First-principles data

## ordered Ga₂Ge₀.₅Si₀.₅S₂ (P3m1)
r²SCAN+D4 results
unit cell volume: 217.2 Å³
number of atoms in the cell: 10

## Co₄Fe₃Ni₃ (P3m1)
MACE-MPA-0 (machine-learned potential) results
unit cell volume (Z = 1): 113.0 Å³

## N₄Sc₂Zn₃ (P6₃/mmc)
DFT (r2SCAN) results
unit-cell volume: 205.0 Å³
number of atoms in the cell: 18

## ClLiPbS (P4/mmm)
DFT (r2SCAN) results
unit cell volume: 96.88 Å³
number of atoms in the cell: 4